DFT results

Q: What does GW (G0W0@r2SCAN) give for NbVF6 in P-1?
A: The abs(E_CBM↑ − E_CBM↓) is 0.57 eV, the Z_VBM is 0.53 and the quasiparticle renormalization factor Z at the CBM is 0.57.